DFT results

## monoclinic Ca3Th2PuP6 in C2/m
r2SCAN+rVV10 results
electrons per atom (filled shells, Th 6d): 2.5
electrons per atom (filled shells, Th 5f): 0.5
band centre from the valence band top (filled shells, Th 5f): -1.04 eV
electrons per atom (filled shells, Pu 6d): 2.5
electrons per atom (filled shells, Pu 5f): 5.0
band centre from the valence band top (filled shells, Pu 5f): -1.40 eV

## triclinic C24H24CuN6O8S2 in P-1
r2SCAN+rVV10 results
electrons per atom (filled shells, N 2p): 3.4
band centre from the valence band top (filled shells, N 2p): -5.32 eV
electrons per atom (filled shells, H 1s): 0.6
band centre from the valence band top (filled shells, H 1s): -6.64 eV
electrons per atom (filled shells, Cu 3d): 9.3
band centre from the valence band top (filled shells, Cu 3d): -2.20 eV

## monoclinic C14H14FeO7 in P21
r2SCAN+rVV10 results
electrons per atom (filled shells, Fe 3d): 6.8
band centre from the valence band top (filled shells, Fe 3d): -1.54 eV
electrons per atom (filled shells, H 1s): 0.7
band centre from the valence band top (filled shells, H 1s): -4.85 eV
electrons per atom (filled shells, C 2p): 2.6
band centre from the valence band top (filled shells, C 2p): -4.92 eV

## hexagonal Cs2TeF6 in P63mc
DFT-r2SCAN results
electrons per atom (filled shells, F 2p): 5.7
band centre from the valence band top (filled shells, F 2p): -3.26 eV

## triclinic C10H13NOS in P-1
r2SCAN+rVV10 results
electrons per atom (filled shells, C 2p): 2.8
band centre from the valence band top (filled shells, C 2p): -5.13 eV
electrons per atom (filled shells, H 1s): 0.7
band centre from the valence band top (filled shells, H 1s): -5.77 eV
electrons per atom (filled shells, O 2p): 4.3
band centre from the valence band top (filled shells, O 2p): -5.46 eV

## orthorhombic Ca5Pd in Pnma
DFT-r2SCAN results
electrons per atom (filled shells, Pd 4d): 9.7
band centre from the Fermi level (filled shells, Pd 4d): -3.06 eV

## orthorhombic Y3MgRh2 in Ibam
DFT-r2SCAN results
electrons per atom (filled shells, Y 4d): 2.0
band centre from the Fermi level (filled shells, Y 4d): -2.06 eV
electrons per atom (filled shells, Rh 4d): 8.6
band centre from the Fermi level (filled shells, Rh 4d): -2.58 eV

## ThRuAl in Pnma
DFT-r2SCAN results
electrons per atom (filled shells, Al 3p): 1.9
band centre from the Fermi level (filled shells, Al 3p): -2.81 eV

## tetragonal Tb5Rh4Ge10 in P4/mbm
DFT-r2SCAN results
electrons per atom (filled shells, Tb 5d): 2.2
band centre from the Fermi level (filled shells, Tb 5d): -2.77 eV
electrons per atom (filled shells, Rh 4d): 8.3
band centre from the Fermi level (filled shells, Rh 4d): -3.01 eV
electrons per atom (filled shells, Ge 4s): 1.4
band centre from the Fermi level (filled shells, Ge 4s): -8.79 eV

## monoclinic Ca(N2H4)2(BH4)2 in C2/m
r2SCAN+rVV10 results
electrons per atom (filled shells, B 2p): 2.8
band centre from the valence band top (filled shells, B 2p): -0.82 eV
electrons per atom (filled shells, N 2p): 3.9
band centre from the valence band top (filled shells, N 2p): -3.89 eV
electrons per atom (filled shells, H 1s): 0.7
band centre from the valence band top (filled shells, H 1s): -3.06 eV

## tetragonal ordered BaZn2In0.5Ga1.5 in P-4m2
DFT-r2SCAN results
electrons per atom (filled shells, Ba 5p): 6.0
band centre from the Fermi level (filled shells, Ba 5p): -13.35 eV
electrons per atom (filled shells, Zn 3d): 10
band centre from the Fermi level (filled shells, Zn 3d): -7.29 eV
electrons per atom (filled shells, In 5s): 1.4
band centre from the Fermi level (filled shells, In 5s): -5.32 eV

## MgHgSe2 in P21/m
r2SCAN+rVV10 results
electrons per atom (filled shells, Hg 5d): 9.9
band centre from the valence band top (filled shells, Hg 5d): -6.73 eV
electrons per atom (filled shells, Se 4p): 5.1
band centre from the valence band top (filled shells, Se 4p): -2.30 eV

## BaMg2IrGe in P4/mmm
DFT-r2SCAN results
electrons per atom (filled shells, Ba 5p): 6.0
band centre from the Fermi level (filled shells, Ba 5p): -14.33 eV
electrons per atom (filled shells, Ir 5d): 8.5
band centre from the Fermi level (filled shells, Ir 5d): -3.31 eV
electrons per atom (filled shells, Ge 4s): 1.6
band centre from the Fermi level (filled shells, Ge 4s): -9.12 eV

## tetragonal ordered Sn0.5Ge0.25Si0.25 in I-42d
DFT-r2SCAN results
electrons per atom (filled shells, Ge 4p): 2.8
band centre from the valence band top (filled shells, Ge 4p): -3.12 eV
electrons per atom (filled shells, Si 3p): 2.9
band centre from the valence band top (filled shells, Si 3p): -3.31 eV

## orthorhombic TlSmMo2O8 in Pbcn
DFT-r2SCAN results
electrons per atom (filled shells, Mo 4d): 3.4
band centre from the valence band top (filled shells, Mo 4d): -4.04 eV
electrons per atom (filled shells, O 2p): 4.7
band centre from the valence band top (filled shells, O 2p): -2.32 eV

## hexagonal Ta4AlC2As in P-6m2
DFT-r2SCAN results
electrons per atom (filled shells, Ta 5d): 4.0
band centre from the Fermi level (filled shells, Ta 5d): -3.84 eV
electrons per atom (filled shells, Al 3p): 2.2
band centre from the Fermi level (filled shells, Al 3p): -3.33 eV
electrons per atom (filled shells, C 2p): 3.3
band centre from the Fermi level (filled shells, C 2p): -5.35 eV

## hexagonal HfIrGe in P-62m
DFT-r2SCAN results
electrons per atom (filled shells, Ge 4p): 3.0
band centre from the Fermi level (filled shells, Ge 4p): -4.15 eV

## monoclinic ordered NbRuSb0.5As0.5 in Pm
DFT-r2SCAN results
electrons per atom (filled shells, Sb 5p): 3.4
band centre from the valence band top (filled shells, Sb 5p): -3.71 eV
electrons per atom (filled shells, As 4s): 1.5
band centre from the valence band top (filled shells, As 4s): -11.62 eV
electrons per atom (filled shells, As 4p): 3.6
band centre from the valence band top (filled shells, As 4p): -3.85 eV

## orthorhombic La2AgSn3 in Fmmm
DFT-r2SCAN results
electrons per atom (filled shells, Sn 5s): 1.3
band centre from the Fermi level (filled shells, Sn 5s): -7.95 eV
electrons per atom (filled shells, Sn 5p): 2.9
band centre from the Fermi level (filled shells, Sn 5p): -2.74 eV

## tetragonal LaPd4In6 in I-42m
DFT-r2SCAN results
electrons per atom (filled shells, La 5d): 2.1
band centre from the Fermi level (filled shells, La 5d): -2.23 eV
electrons per atom (filled shells, La 4f): 0.2
band centre from the Fermi level (filled shells, La 4f): -1.49 eV
electrons per atom (filled shells, Pd 4d): 9.3
band centre from the Fermi level (filled shells, Pd 4d): -3.27 eV

## rhombohedral ordered Ba0.5Sr0.5SeO4 in R-3
DFT-r2SCAN results
electrons per atom (filled shells, Ba 5p): 6.0
band centre from the valence band top (filled shells, Ba 5p): -9.95 eV
electrons per atom (filled shells, Se 4p): 1.4
band centre from the valence band top (filled shells, Se 4p): -4.84 eV
electrons per atom (filled shells, O 2p): 4.9
band centre from the valence band top (filled shells, O 2p): -1.77 eV

## monoclinic SrGe3Se4 in Pm
r2SCAN+rVV10 results
electrons per atom (filled shells, Ge 4s): 1.8
band centre from the valence band top (filled shells, Ge 4s): -7.15 eV
electrons per atom (filled shells, Ge 4p): 2.1
electrons per atom (filled shells, Se 4p): 4.6
band centre from the valence band top (filled shells, Se 4p): -2.80 eV

## monoclinic Pt2Ag5Au5 in C2/m
DFT-r2SCAN results
electrons per atom (filled shells, Pt 5d): 9.3
band centre from the Fermi level (filled shells, Pt 5d): -2.29 eV
electrons per atom (filled shells, Ag 4d): 9.9
band centre from the Fermi level (filled shells, Ag 4d): -4.48 eV
electrons per atom (filled shells, Au 5d): 9.8
band centre from the Fermi level (filled shells, Au 5d): -4.22 eV

## EuPd(IO3)4 in P1
DFT-r2SCAN results
electrons per atom (filled shells, Eu 5d): 0.8
band centre from the Fermi level (filled shells, Eu 5d): -5.96 eV
electrons per atom (filled shells, Eu 4f): 6.8
band centre from the Fermi level (filled shells, Eu 4f): -0.38 eV
electrons per atom (filled shells, Pd 4d): 8.6
band centre from the Fermi level (filled shells, Pd 4d): -3.01 eV

## monoclinic K2U2HfSe6 in C2/m
r2SCAN+rVV10 results
electrons per atom (filled shells, Se 4p): 4.6
band centre from the Fermi level (filled shells, Se 4p): -3.58 eV

## C16H12FIO3S in P-1
r2SCAN+rVV10 results
electrons per atom (filled shells, C 2p): 2.7
band centre from the valence band top (filled shells, C 2p): -4.88 eV
electrons per atom (filled shells, H 1s): 0.7
band centre from the valence band top (filled shells, H 1s): -5.43 eV
electrons per atom (filled shells, O 2p): 4.5
band centre from the valence band top (filled shells, O 2p): -4.14 eV

## Li3Pt2Ge2 in R-3m
DFT-r2SCAN results
electrons per atom (filled shells, Pt 5d): 9.1
band centre from the Fermi level (filled shells, Pt 5d): -3.65 eV
electrons per atom (filled shells, Ge 4s): 1.5
band centre from the Fermi level (filled shells, Ge 4s): -8.94 eV
electrons per atom (filled shells, Ge 4p): 3.1
band centre from the Fermi level (filled shells, Ge 4p): -3.55 eV

## BaAg in Pnma
DFT-r2SCAN results
electrons per atom (filled shells, Ba 5p): 6.0
band centre from the Fermi level (filled shells, Ba 5p): -14.48 eV
electrons per atom (filled shells, Ag 4d): 9.9
band centre from the Fermi level (filled shells, Ag 4d): -4.94 eV

## CeHO in R-3m
DFT-r2SCAN results
electrons per atom (filled shells, Ce 5d): 1.3
band centre from the valence band top (filled shells, Ce 5d): -4.95 eV
electrons per atom (filled shells, Ce 4f): 1.2
band centre from the valence band top (filled shells, Ce 4f): -0.64 eV
electrons per atom (filled shells, O 2p): 4.7
band centre from the valence band top (filled shells, O 2p): -4.89 eV

## orthorhombic Nd3Os in Pnma
DFT-r2SCAN results
electrons per atom (filled shells, Nd 5d): 2.2
band centre from the Fermi level (filled shells, Nd 5d): -1.64 eV
electrons per atom (filled shells, Os 5d): 7.2
band centre from the Fermi level (filled shells, Os 5d): -2.00 eV

## orthorhombic Mo2O4(PO4) in P212121
r2SCAN+U results
electrons per atom (filled shells, Mo 4d): 3.4
band centre from the Fermi level (filled shells, Mo 4d): -5.66 eV
electrons per atom (filled shells, P 3p): 1.0
band centre from the Fermi level (filled shells, P 3p): -6.60 eV
electrons per atom (filled shells, O 2p): 4.8
band centre from the Fermi level (filled shells, O 2p): -4.35 eV

## C16H11NO2 in P-1
r2SCAN+rVV10 results
electrons per atom (filled shells, C 2p): 2.7
band centre from the valence band top (filled shells, C 2p): -4.95 eV
electrons per atom (filled shells, H 1s): 0.7
band centre from the valence band top (filled shells, H 1s): -6.15 eV
electrons per atom (filled shells, O 2p): 4.6
band centre from the valence band top (filled shells, O 2p): -3.88 eV